compound; symmetry; functional; result
BaGeAs2; C2/c; HSE06+D3; "unit cell volume 1726 Å³; number of formula units Z 16"
Sc2SbS; R-3m; r²SCAN+rVV10; "unit cell volume (hexagonal axes) 252.8 Å³; number of formula units Z 3"
Y3PS2; P-3m1; vdW-DF3-opt2; unit cell volume (Z = 1) 127.7 Å³
In7P4Sb3; R3m; r²SCAN; "unit cell volume (hexagonal axes) 1245 Å³; number of formula units Z 3"
rock-salt PbSe; -; PBEsol; "unit cell volume 227.3 Å³; number of atoms in the cell 8"
barium platinum hydride (BaPtH6); R-3m; r²SCAN; "unit cell volume (hexagonal axes) 286.6 Å³; number of formula units Z 3; volume per atom 11.94 Å³"
LaCN2F; Cmcm; PBEsol; "unit cell volume 258.6 Å³; number of formula units Z 4"
In4AlP2Sb3; R3m; r²SCAN; "unit cell volume (hexagonal axes) 904.2 Å³; number of formula units Z 3"